DFT results

At the AM05 level, AlHgCuSe<sub>3</sub> [Cm] shows a unit cell volume of 291.5 Å³, a number of atoms in the cell of 12 and a volume per atom of 24.29 Å³.
According to PET-MAD-S 1.6 (machine-learned potential), 2H-GaAs has a unit cell volume (Z = 2) of 91.35 Å³.
At the LDA level, AlGaCu<sub>2</sub>O<sub>4</sub> [C2/m] shows a unit cell volume of 163.0 Å³ and a number of formula units Z of 2.
At the r²SCAN level, GaNi<sub>4</sub>Zr [F-43m] shows a unit cell volume of 304.8 Å³, a number of formula units Z of 4 and a volume per atom of 12.70 Å³.